DFT results

[DFT-PBEsol] Sr6SeSTe4 [C2/m, #12]: calculated direct gap Eg,dir = 1.730 eV
[r²SCAN+rVV10] CaAgP(10-10) [P-62m] grown on GaS(0001) [P63/mmc]: ideal work of separation (W_sep) = 0.429 J m-2, shortest nearest-neighbour distance across the interface = 2.59 Å
[PBEsol+DMFT at 600 K with a fixed double counting] hexagonal Mg2Ni [P6222, #180]: minimum of the magnetic-ion character at the VBM and at the CBM (DMFT, 0 if gapless or if the gap is set by a wide band) = 0.00 %
[G₀W₀@r²SCAN] niobium boride NbB4 [P63/mmc, #194], start: r²SCAN: inelastic lifetime τ of 2 eV electrons in the G0W0 approximation = 8.7 fs, hot-electron inelastic mean free path at 2 eV calculated with G0W0 = 6.2 nm, G0W0 quasiparticle lifetime of holes 2 eV below the Fermi level = 5.5 fs, hot-hole inelastic mean free path λh at 2 eV from one-shot GW = 3.7 nm, hot-electron inelastic mean free path at 5 eV calculated with G0W0 = 1.4 nm
[DFT (r2SCAN)] ordered Mg0.4Zn0.6 [Cmce, #64]: mean Bader atomic volume of magnesium = 7.3 Å^3, mean Bader atomic volume of zinc = 24.3 Å^3
[DFT (r2SCAN)] CuAlOS [P21/c, #14]: calculated density = 3.74 g/cm3, signed distance to the hull of all other phases (positive above) = 101 meV/atom, crystal binding energy relative to isolated atoms = 4.98 eV per atom
[DD-r²SCANH with spin-orbit coupling] TlInP2Se6 [P-1, #2], on the r2SCAN+rVV10 structure: calculated minimum direct band gap = 2.52 eV
[r²SCAN + spin-orbit coupling] indium hafnium fluoride In3HfF7 [Cm, #8]: spin splitting of the valence band = 0.00 meV, conduction-band spin splitting = 7 meV
[r²SCAN+rVV10] K2PdSb2 [Cmcm]: E above hull = 0.0 meV/atom, crystal binding energy relative to isolated atoms = 2.95 eV per atom, calculated density = 4.44 g/cm3, ΔEf with SOC = -0.569 eV per atom
[DFT (r2SCAN)] strontium chromium nitride SrCr4N4 [I4/m, #87]: net spin moment = 0.00 μB/atom
[DFT (r2SCAN)] VCu2Al [Fm-3m]: net spin moment = 0.43 μB/atom
[r²SCAN+U] CoCO3 [Pnma]: single-axis rms displacement u_rms (Co, 298 K) = 0.077 Å, single-axis rms displacement u_rms (C, 298 K) = 0.074 Å, single-axis rms displacement u_rms (O, 298 K) = 0.088 Å